Simulation summary

Calculations on Ca1 Ga1 Si1 (space group P-6m2) with r2SCAN yield an energy above hull (E_hull) of 3 meV/atom, an atomisation energy per atom of 3.73 eV per atom, an electronic density of states at the Fermi level N(EF) of 0.29 per eV per atom, an unrenormalised electronic heat capacity coefficient of 2.04 mJ/(mol K²) and a theoretical density of 3.57 g cm⁻³. Experimentally, Ca1 Ga1 Si1 (phase not stated) has a Sommerfeld coefficient of 3.9 mJ/(mol K²). Calculations on Ni3 Y5 (space group P63/mcm) with r2SCAN yield an energy above hull (E_hull) of 87 meV/atom, an atomisation energy per atom of 4.52 eV per atom, an electronic density of states at the Fermi level N(EF) of 0.96 per eV per atom, an unrenormalised electronic heat capacity coefficient of 18.08 mJ/(mol K²) and a theoretical density of 5.70 g cm⁻³. Calculations on HfFeIrIn (space group F-43m) with r2SCAN yield an energy above hull (E_hull) of 135 meV/atom, an atomisation energy per atom of 5.55 eV per atom, an electronic density of states at the Fermi level N(EF) of 0.43 per eV per atom, an unrenormalised electronic heat capacity coefficient of 4.08 mJ/(mol K²), a theoretical density of 13.58 g cm⁻³ and a DFT+SOC formation energy of -0.414 eV per atom. Calculations on Pu2Rh3P (space group R-3m) with r2SCAN yield an energy above hull (E_hull) of 20 meV/atom, an atomisation energy per atom of 5.27 eV per atom, an electronic density of states at the Fermi level N(EF) of 0.68 per eV per atom, an unrenormalised electronic heat capacity coefficient of 9.54 mJ/(mol K²), a theoretical density of 13.55 g cm⁻³ and a DFT+SOC formation energy of -0.919 eV per atom. Calculations on Ga1 Hf2 Ni4 Zn1 (space group P-3m1) with r2SCAN yield an energy above hull (E_hull) of 5 meV/atom, an atomisation energy per atom of 4.97 eV per atom, an electronic density of states at the Fermi level N(EF) of 0.64 per eV per atom, an unrenormalised electronic heat capacity coefficient of 12.16 mJ/(mol K²), a theoretical density of 10.72 g cm⁻³ and a DFT+SOC formation energy of -0.521 eV per atom. With r2SCAN, we obtain for Nb1 Ti1 V4 (space group F-43m) an energy above hull (E_hull) of 62 meV/atom, an atomisation energy per atom of 4.95 eV per atom, an electronic density of states at the Fermi level N(EF) of 1.65 per eV per atom, an unrenormalised electronic heat capacity coefficient of 23.28 mJ/(mol K²) and a theoretical density of 6.40 g cm⁻³. With r2SCAN, we obtain for Hf1 Zn2 Zr6 (space group P-1) an energy above hull (E_hull) of 113 meV/atom, an atomisation energy per atom of 4.87 eV per atom, an electronic density of states at the Fermi level N(EF) of 1.02 per eV per atom, an unrenormalised electronic heat capacity coefficient of 21.60 mJ/(mol K²), a theoretical density of 7.57 g cm⁻³ and a DFT+SOC formation energy of -0.042 eV per atom. Calculations on MgPd4Pt3 (space group C2/m) with r2SCAN yield an energy above hull (E_hull) of 62 meV/atom, an atomisation energy per atom of 4.65 eV per atom, an electronic density of states at the Fermi level N(EF) of 1.35 per eV per atom, an unrenormalised electronic heat capacity coefficient of 25.44 mJ/(mol K²), a theoretical density of 14.19 g cm⁻³ and a DFT+SOC formation energy of -0.263 eV per atom. With r2SCAN, we obtain for Ba2Ag4AuZn3 (space group P-4m2) an energy above hull (E_hull) of 75 meV/atom, an atomisation energy per atom of 2.59 eV per atom, an electronic density of states at the Fermi level N(EF) of 0.45 per eV per atom, an unrenormalised electronic heat capacity coefficient of 10.6 mJ/(mol K²), a theoretical density of 7.73 g cm⁻³ and a DFT+SOC formation energy of -0.248 eV per atom. With r2SCAN, we obtain for ThSe (space group Pm-3m) an energy above hull (E_hull) of 172 meV/atom, an atomisation energy per atom of 5.79 eV per atom, an electronic density of states at the Fermi level N(EF) of 0.41 per eV per atom, an unrenormalised electronic heat capacity coefficient of 1.94 mJ/(mol K²), a theoretical density of 10.5 g cm⁻³ and a DFT+SOC formation energy of -1.545 eV per atom. When ThSe (NaCl type, Fm-3m) is measured, the density is 10.18 g/cm³ (X-ray density, X-ray diffraction). Calculations on Cr2 Li3 Te6 U1 (space group C2/m) with r2SCAN+rVV10 yield an energy above hull (E_hull) of 32 meV/atom, an atomisation energy per atom of 3.63 eV per atom, an electronic density of states at the Fermi level N(EF) of 0.09 per eV per atom, an unrenormalised electronic heat capacity coefficient of 2.4 mJ/(mol K²), a theoretical density of 6.18 g cm⁻³ and a DFT+SOC formation energy of -0.833 eV per atom. With r2SCAN, we obtain for Ag5 Mg2 Zn5 (space group C2/m) an energy above hull (E_hull) of 30 meV/atom, an atomisation energy per atom of 2.17 eV per atom, an electronic density of states at the Fermi level N(EF) of 0.23 per eV per atom, an unrenormalised electronic heat capacity coefficient of 6.5 mJ/(mol K²) and a theoretical density of 7.88 g cm⁻³. Calculations on Cu2 Ga2 Sc1 (space group P4/nmm) with r2SCAN yield an energy above hull (E_hull) of 53 meV/atom, an atomisation energy per atom of 3.87 eV per atom, an electronic density of states at the Fermi level N(EF) of 0.47 per eV per atom, an unrenormalised electronic heat capacity coefficient of 5.55 mJ/(mol K²) and a theoretical density of 6.62 g cm⁻³. Calculations on Ni1 Pt3 (space group Pnma) with r2SCAN yield an energy above hull (E_hull) of 56 meV/atom, an atomisation energy per atom of 5.47 eV per atom, an electronic density of states at the Fermi level N(EF) of 0.95 per eV per atom, an unrenormalised electronic heat capacity coefficient of 8.96 mJ/(mol K²), a theoretical density of 18.49 g cm⁻³ and a DFT+SOC formation energy of -0.036 eV per atom. With r2SCAN, we obtain for In2 Pt2 Sr3 (space group Pbcm) an energy above hull (E_hull) of 4 meV/atom, an atomisation energy per atom of 3.89 eV per atom, an electronic density of states at the Fermi level N(EF) of 0.40 per eV per atom, an unrenormalised electronic heat capacity coefficient of 6.58 mJ/(mol K²), a theoretical density of 7.52 g cm⁻³ and a DFT+SOC formation energy of -0.792 eV per atom. Calculations on C2 Nb4 Si1 Sn1 (space group P-6m2) with r2SCAN yield an energy above hull (E_hull) of 85 meV/atom, an atomisation energy per atom of 6.65 eV per atom, an electronic density of states at the Fermi level N(EF) of 0.51 per eV per atom, an unrenormalised electronic heat capacity coefficient of 9.68 mJ/(mol K²), a theoretical density of 7.56 g cm⁻³ and a DFT+SOC formation energy of -0.543 eV per atom. Calculations on B6 Co1 Cr9 (space group I4/m) with r2SCAN yield an energy above hull (E_hull) of 44 meV/atom, an atomisation energy per atom of 4.85 eV per atom, an electronic density of states at the Fermi level N(EF) of 0.54 per eV per atom, an unrenormalised electronic heat capacity coefficient of 20.3 mJ/(mol K²) and a theoretical density of 6.72 g cm⁻³. Calculations on In1 Ta4 (space group C2/m) with r2SCAN yield an energy above hull (E_hull) of 53 meV/atom, an atomisation energy per atom of 6.80 eV per atom, an electronic density of states at the Fermi level N(EF) of 0.88 per eV per atom, an unrenormalised electronic heat capacity coefficient of 10.35 mJ/(mol K²), a theoretical density of 14.92 g cm⁻³ and a DFT+SOC formation energy of 0.041 eV per atom. With r2SCAN, we obtain for Bi3 Si1 Zr5 (space group P63/mcm) an energy above hull (E_hull) of 9 meV/atom, an atomisation energy per atom of 5.05 eV per atom, an electronic density of states at the Fermi level N(EF) of 0.46 per eV per atom, an unrenormalised electronic heat capacity coefficient of 9.72 mJ/(mol K²), a theoretical density of 9.27 g cm⁻³ and a DFT+SOC formation energy of -0.573 eV per atom. With r2SCAN, we obtain for Au3 Ge4 In1 La2 (space group P-4m2) an energy above hull (E_hull) of 71 meV/atom, an atomisation energy per atom of 4.19 eV per atom, an electronic density of states at the Fermi level N(EF) of 0.30 per eV per atom, an unrenormalised electronic heat capacity coefficient of 7.0 mJ/(mol K²), a theoretical density of 9.70 g cm⁻³ and a DFT+SOC formation energy of -0.600 eV per atom. Calculations on Ni4 Pt1 W1 (space group F-43m) with r2SCAN yield an energy above hull (E_hull) of 22 meV/atom, an atomisation energy per atom of 5.49 eV per atom, an electronic density of states at the Fermi level N(EF) of 0.72 per eV per atom, an unrenormalised electronic heat capacity coefficient of 10.14 mJ/(mol K²), a theoretical density of 14.38 g cm⁻³ and a DFT+SOC formation energy of -0.100 eV per atom. Calculations on Au1 S4 Ti2 (space group Fd-3m) with r2SCAN yield an energy above hull (E_hull) of 88 meV/atom, an atomisation energy per atom of 4.71 eV per atom, an electronic density of states at the Fermi level N(EF) of 0.40 per eV per atom, an unrenormalised electronic heat capacity coefficient of 6.65 mJ/(mol K²), a theoretical density of 5.18 g cm⁻³ and a DFT+SOC formation energy of -1.194 eV per atom. With r2SCAN, we obtain for Ag2 F6 La1 (space group C2/m) an energy above hull (E_hull) of 107 meV/atom, an atomisation energy per atom of 4.26 eV per atom, an electronic density of states at the Fermi level N(EF) of 0.39 per eV per atom, an unrenormalised electronic heat capacity coefficient of 8.37 mJ/(mol K²) and a theoretical density of 4.98 g cm⁻³. Calculations on Hf3 N4 Zr2 (space group C2/m) with r2SCAN yield an energy above hull (E_hull) of 44 meV/atom, an atomisation energy per atom of 7.24 eV per atom, an electronic density of states at the Fermi level N(EF) of 0.33 per eV per atom, an unrenormalised electronic heat capacity coefficient of 6.93 mJ/(mol K²), a theoretical density of 10.9 g cm⁻³ and a DFT+SOC formation energy of -1.724 eV per atom. Calculations on S4 Sb1 Y5 (space group Immm) with r2SCAN yield an energy above hull (E_hull) of 55 meV/atom, an atomisation energy per atom of 5.53 eV per atom, an electronic density of states at the Fermi level N(EF) of 0.43 per eV per atom, an unrenormalised electronic heat capacity coefficient of 10.2 mJ/(mol K²), a theoretical density of 5.04 g cm⁻³ and a DFT+SOC formation energy of -2.036 eV per atom. Calculations on Ti3VMo (space group P21/m) with r2SCAN yield an energy above hull (E_hull) of 8 meV/atom, an atomisation energy per atom of 4.92 eV per atom, an electronic density of states at the Fermi level N(EF) of 0.97 per eV per atom, an unrenormalised electronic heat capacity coefficient of 11.40 mJ/(mol K²) and a theoretical density of 5.96 g cm⁻³. With r2SCAN, we obtain for Ca1 Cu2 Ga5 (space group Immm) an energy above hull (E_hull) of 33 meV/atom, an atomisation energy per atom of 3.29 eV per atom, an electronic density of states at the Fermi level N(EF) of 0.25 per eV per atom, an unrenormalised electronic heat capacity coefficient of 4.72 mJ/(mol K²) and a theoretical density of 6.29 g cm⁻³. Calculations on Ga6 Y1 Zr1 (space group P4/mmm) with r2SCAN yield an energy above hull (E_hull) of 41 meV/atom, an atomisation energy per atom of 3.87 eV per atom, an electronic density of states at the Fermi level N(EF) of 0.27 per eV per atom, an unrenormalised electronic heat capacity coefficient of 5.20 mJ/(mol K²) and a theoretical density of 6.88 g cm⁻³. Calculations on B4 La1 Nb1 (space group P6/mmm) with r2SCAN yield an energy above hull (E_hull) of 40 meV/atom, an atomisation energy per atom of 6.49 eV per atom, an electronic density of states at the Fermi level N(EF) of 0.16 per eV per atom, an unrenormalised electronic heat capacity coefficient of 2.22 mJ/(mol K²) and a theoretical density of 6.78 g cm⁻³. Calculations on Au3 Pd6 Pt1 (space group Pbam) with r2SCAN yield an energy above hull (E_hull) of 47 meV/atom, an atomisation energy per atom of 4.09 eV per atom, an electronic density of states at the Fermi level N(EF) of 1.00 per eV per atom, an unrenormalised electronic heat capacity coefficient of 23.6 mJ/(mol K²), a theoretical density of 15 g cm⁻³ and a DFT+SOC formation energy of -0.039 eV per atom. Calculations on W2Ir5Pd (space group Amm2) with r2SCAN yield an energy above hull (E_hull) of 72 meV/atom, an atomisation energy per atom of 7.22 eV per atom, an electronic density of states at the Fermi level N(EF) of 0.56 per eV per atom, an unrenormalised electronic heat capacity coefficient of 10.56 mJ/(mol K²), a theoretical density of 20.54 g cm⁻³ and a DFT+SOC formation energy of -0.253 eV per atom. Calculations on Cr1 Ir2 Ta1 (space group I4/mmm) with r2SCAN yield an energy above hull (E_hull) of 40 meV/atom, an atomisation energy per atom of 6.93 eV per atom, an electronic density of states at the Fermi level N(EF) of 0.68 per eV per atom, an unrenormalised electronic heat capacity coefficient of 6.44 mJ/(mol K²), a theoretical density of 17.16 g cm⁻³ and a DFT+SOC formation energy of -0.509 eV per atom.